* Ca4Mn3AlO10 in Pm: r2SCAN+U volume 12.0 Å^3/atom